Simulation summary

## Ta2Ru3Sn2 (space group R3m, no. 160)
r2SCAN shifted to the HSE06 gap results
static refractive index n(0): 4.65
ε_∞: 21.7
RI at 589 nm: 6.37
birefringence Δn at long wavelengths: 0.104
Δn(589 nm): 0.517
E_onset (direct absorption, α = 1/μm): 1.56 eV

## KPa(AsO4)2 (space group P-3m1)
r2SCAN shifted to the HSE06 gap results
static refractive index n(0): 1.71
ε_∞: 2.93
RI at 589 nm: 1.74
birefringence Δn at long wavelengths: 0.067
Δn(589 nm): 0.070
V-number: 38

## BaEuI2Br2 (space group P2/c)
r2SCAN+rVV10 shifted to the HSE06 gap results
static refractive index n(0): 1.81
ε_∞: 3.29
RI at 589 nm: 1.85
birefringence Δn at long wavelengths: 0.037
Δn(589 nm): 0.041
V-number: 30

## Li2ZnCl4 (space group Fd-3m)
r2SCAN shifted to the HSE06 gap results
static refractive index n(0): 1.74
ε_∞: 3.01
RI at 589 nm: 1.76
V-number: 46
E_onset (direct absorption, α = 1/μm): 5.84 eV
theoretical blueshift of the absorption onset from the bandgap: 0.02 eV

## needle-like strontium hafnium selenide (space group Pnma, no. 62)
r2SCAN+rVV10 shifted to the HSE06 gap results
static refractive index n(0): 2.79
ε_∞: 7.81
RI at 589 nm: 3.21
birefringence Δn at long wavelengths: 0.184
Δn(589 nm): 0.433
E_onset (direct absorption, α = 1/μm): 1.82 eV

## Cr2Se2IBr (space group Pmm2, no. 25)
r2SCAN+rVV10 shifted to the HSE06 gap results
static refractive index n(0): 3.04
ε_∞: 9.23
RI at 589 nm: 2.72
birefringence Δn at long wavelengths: 0.969
Δn(589 nm): 1.338
E_onset (direct absorption, α = 1/μm): 1.05 eV

## LaReCdH6 (space group F-43m, no. 216)
r2SCAN shifted to the HSE06 gap results
static refractive index n(0): 2.74
ε_∞: 7.51
RI at 589 nm: 3.01
V-number: 6.7
E_onset (direct absorption, α = 1/μm): 3.01 eV
theoretical blueshift of the absorption onset from the bandgap: 0.36 eV

## Ba2Sr2P2O (space group I4/mmm, no. 139)
r2SCAN+rVV10 shifted to the HSE06 gap results
static refractive index n(0): 2.61
ε_∞: 6.79
RI at 589 nm: 2.84
birefringence Δn at long wavelengths: 0.142
Δn(589 nm): 0.001
E_onset (direct absorption, α = 1/μm): 1.26 eV

## LaAg2SbSe4 (space group Imma, no. 74)
r2SCAN+rVV10 shifted to the HSE06 gap results
static refractive index n(0): 3.62
ε_∞: 13.1
RI at 589 nm: 4.72
birefringence Δn at long wavelengths: 0.073
Δn(589 nm): 0.419
E_onset (direct absorption, α = 1/μm): 1.50 eV

## ulexite (NaCaB5O6(OH)6·5H2O)
r2SCAN+rVV10 shifted to the HSE06 gap results
static refractive index n(0): 1.52
ε_∞: 2.30
RI at 589 nm: 1.53
birefringence Δn at long wavelengths: 0.030
Δn(589 nm): 0.031
V-number: 90
experiment: refractive index = 1.504 (ulexite, single crystal, at 589 nm, single listed index), size of the birefringence = 0.029 (ulexite, single crystal, at 589 nm)

## YZn3As3 (space group Ama2)
r2SCAN shifted to the HSE06 gap results
static refractive index n(0): 3.49
ε_∞: 12.2
RI at 589 nm: 4.56
birefringence Δn at long wavelengths: 0.031
Δn(589 nm): 0.556
E_onset (direct absorption, α = 1/μm): 1.82 eV

## Sr2Ca3P4 (space group P21/c, no. 14)
r2SCAN shifted to the HSE06 gap results
static refractive index n(0): 2.76
ε_∞: 7.60
RI at 589 nm: 3.14
birefringence Δn at long wavelengths: 0.064
Δn(589 nm): 0.093
E_onset (direct absorption, α = 1/μm): 1.77 eV

## RbTl2MnBr6 (space group P1, no. 1)
r2SCAN+U+rVV10 shifted to the HSE06 gap results
static refractive index n(0): 2.31
ε_∞: 5.31
RI at 589 nm: 2.02
birefringence Δn at long wavelengths: 0.348
Δn(589 nm): 0.361
E_onset (direct absorption, α = 1/μm): 0.91 eV

## Fe2Ti3W(PO4)6 (space group P1)
r2SCAN+U shifted to the HSE06 gap results
static refractive index n(0): 1.95
ε_∞: 3.79
RI at 589 nm: 1.84
birefringence Δn at long wavelengths: 0.232
Δn(589 nm): 0.136
E_onset (direct absorption, α = 1/μm): 1.07 eV

## CaZnP14 (space group Pnma, no. 62)
r2SCAN shifted to the HSE06 gap results
static refractive index n(0): 3.08
ε_∞: 9.51
RI at 589 nm: 3.56
birefringence Δn at long wavelengths: 0.158
Δn(589 nm): 0.246
E_onset (direct absorption, α = 1/μm): 2.15 eV

## C16H14O4S2 (space group P-1, no. 2)
r2SCAN+rVV10 shifted to the HSE06 gap results
static refractive index n(0): 1.84
ε_∞: 3.39
RI at 589 nm: 1.91
birefringence Δn at long wavelengths: 0.275
Δn(589 nm): 0.320
V-number: 16